Formula, Space group, Method, Remark, Result
Y2PdPtAu2Ag2, C222, LDA, doubtful: it includes the strain energy of another functional's geometry, E_f -0.67 eV atom⁻¹
Mg5PdAu2Sn2, P4/mbm, r²SCAN, -, N_4d(EF) of Pd in states/(eV·Pd atom) 0.090; N_5d(EF) of Au in states/(eV·Au atom) 0.050; N_5s(EF) of Sn in states/(eV·Sn atom) 0.052; N_5p(EF) of Sn in states/(eV·Sn atom) 0.59
Pm-3m ScPt3(111) on R3m MoS2(0001), -, r2SCAN+rVV10, -, minimum interfacial distance 2.42 Å; dipole-induced potential shift at the interface 0.13 eV
In2Rh2O7, Fd-3m, r²SCAN, -, Rh–O nearest-neighbor distance 1.96 Å; In–O nearest-neighbor distance 2.15 Å